DFT results

When the (10-10) face of SrPd2Ga (P63/mmc) (3.8-Å-thick slab) is calculated with HSEsol, the density of states N(E) averaged over approximately E_F ± 0.2 eV is 0.472 states/eV per atom.
When LiSrP (P63/mmc) (300 K) is calculated with r²SCAN, the κ_lat (a axis) is 3.6 W/mK, the κ_lat (b axis) is 3.6 W/mK and the κ_L along c is 3.4 W/mK.